Ti4Al2CN [P-31m] by r2SCAN => mass density 4.184 g/cm^3, mean distance to the closest neighbouring atom 2.274 Å, a 5.238 Å, c lattice constant 13.60 Å, average distance from the Ti site to its 3 nearest neighbors 2.092 Å [expt.: Ti2AlC0.5N0.5 (alloy, 211 MAX phase, P63/mmc): density 4.2 g/cm³]
gamma-InSe [R3m], F replacing Se (F_{Se}), Wyckoff site 3a, (x, y, z) = (0, 0, 0.28), atomic chemical potentials minimizing the defect formation energy by r2SCAN+rVV10 with HSE06 band edges (remark: further charges may be stable) => E_f(q = +1, E_F = E_VBM) 0.51 eV, E_f(q = 0, E_F = E_VBM) 1.38 eV, E_f(q = -1, E_F = E_VBM) 2.16 eV
Nb3NpCs2O12 [R-3m] by r2SCAN shifted to the HSE06 gap => n(E ⊥ c) at 589 nm 2.25, n_c(589 nm) 2.20
CsScSe2 [R-3m] by HSE03 => theoretical minimum direct band gap 2.729 eV
C12H9BrClN3O3 [Cc] by r2SCAN+rVV10 => E(VB) − E(VB−1) 0.00 eV
double perovskite ReLa2LiO6 by r2SCAN => abs(C_Q) for La 46.8 MHz, highest NQR transition frequency for La 9.64 MHz, electric field gradient V_zz at Re -18.8 ×10²¹ V/m², asymmetry parameter of the electric field gradient at Re 0.41, abs(C_Q) for Re 880 MHz, highest NQR transition frequency for Re 256 MHz
Cu6Ba2As5 [I4/mmm] by r2SCAN => formation enthalpy -0.47 eV atom⁻¹
VHfBr6 [P-31m] by optB88-vdW => theoretical largest eigenvalue gap in the neighborhood of the Fermi level 0.279 eV, theoretical E_LUMO − E_HOMO 0.279 eV
GdNiAl4Ge2 [R-3m] by r2SCAN => elastic stiffness C11 190 GPa, elastic stiffness C12 52.5 GPa, elastic stiffness C13 46.4 GPa, elastic stiffness C33 173 GPa, elastic stiffness C44 61.5 GPa, elastic stiffness C14 13.0 GPa
Ti15PtO32 [C2], neutral O vacancy (V_{O}) by r2SCAN => total magnetic moment difference (cell with one vacancy minus perfect cell) 0.00 μ_B
NbLiNaBr6 [P-31c] by r2SCAN+rVV10 => average volume per atom 27.6 Å³ per atom
LaNbO4 [I41/amd] by r2SCAN+rVV10 => formation enthalpy -3.37 eV atom⁻¹
Tl5Te2Br [I4/mcm] by r2SCAN+rVV10 => Tl–Te nearest-neighbor distance 3.20 Å, Tl–Br nearest-neighbor distance 3.23 Å
Cr4GaNiSe8 [F-43m], temp. 300 K by r2SCAN => lattice thermal conductivity (k_L) 10 W m⁻¹ K⁻¹, monoisotopic lattice thermal conductivity 10 W m⁻¹ K⁻¹, polycrystalline lattice thermal conductivity (100 nm grain size) 5.1 W m⁻¹ K⁻¹, lattice heat diffusivity 5.3 mm²/s, isochoric heat capacity Cv 1.90 MJ/(m³ K), heat-capacity-weighted anharmonic phonon linewidth as a percentage of frequency 0.56
RhNiF6 [R-3] by HSE06 => theoretical E_LUMO − E_HOMO 2.013 eV, maximum site-projected spin moment 1.790 μ_B
C7H12AlBCl6N2 [P21] by r2SCAN+rVV10 => mean net atomic charge of N from Bader analysis -1.31 e, mean net atomic charge of H from Bader analysis 0.07 e, mean net atomic charge of Al from Bader analysis 2.46 e, mean net atomic charge of B from Bader analysis 2.11 e, mean net atomic charge of C from Bader analysis 0.27 e, mean net atomic charge of Cl from Bader analysis -0.79 e